Sr2AlO3H (I4mm), -3% biaxial strain in the (110) plane | r2SCAN | average in-plane normal stress (+ tensile, − compressive): -8.673 GPa
Hf2Te3Se (P-3m1) | HSE06 | calculated band gap: 0.06 eV
CuV2S4 (F-43m) | r2SCAN | elastic constant C11: 145 GPa | elastic constant C12: 80.5 GPa | elastic constant C44: 50.3 GPa
Ga4CO4 (Cmc21), at 600 K | r2SCAN | lattice thermal conductivity (κl) along [100]: 11 W/(m·K) | lattice thermal conductivity κl in the b direction: 6.4 W/(m·K) | c-axis lattice thermal conductivity: 8.3 W/(m·K)